Calculated properties

DFT-r2SCAN predicts that rhombohedral barium metatitanate (BaTiO3) (at 15 GPa) has an α_⊥c(300 K) of 7.894 ppm/°C, an α_c at 300 K of 7.842 ppm/°C, a heat capacity C_p at 300 K of 99.05 J/(mol K) and an entropy (298.15 K) of 95.50 J/(mol K). Experiment gives BaTiO3 (P4mm) at ambient pressure a linear thermal expansion coefficient of 15.7 10⁻⁶/K (single crystal, in the basal plane, 277 to 293 K), a linear thermal expansion coefficient of 6.2 10⁻⁶/K (single crystal, along c, 277 to 293 K) and a standard entropy of 107.9 J/(mol K) (298 K). Experiment gives BaTiO3 (tetragonal, P4mm) at ambient pressure a heat capacity of 102 J/(mol K).